Simulation summary

[r2SCAN] SrTiSi2O7 (C2): field gradient Vzz (Sr) = 12.1 ×10²¹ V/m², field gradient's asymmetry (Sr) = 0.82, quadrupole coupling size (Sr) = 89.3 MHz, highest NQR line (Sr) = 14.0 MHz, field gradient Vzz (Ti) = -5.17 ×10²¹ V/m², field gradient's asymmetry (Ti) = 0.10
[HSE06] alpha-aluminium oxide (R-3c, no. 167), C_{Al}–C_{Al} (remark: C_Al–C_Al(-6) may not be converged; the host may rearrange around C_Al(-3)): binding energy (positive if they attract) (C_Al(-3) + C_Al(-3) → C_Al–C_Al(-6)) = 3.03 eV